WS2O (space group P6/mmm) / SOGGA / unit-cell volume (Z = 3) 269.7 Å³
CsTlTcCl6 (space group P-31c) / r2SCAN+rVV10 / unit-cell volume 598.1 Å³ / number of formula units Z 2